Calculated properties

HgZnSe2 (Cm), at 4 GPa by PET-MAD-S 1.6 (machine-learned potential) => mean atomic volume 24.3 Å³/atom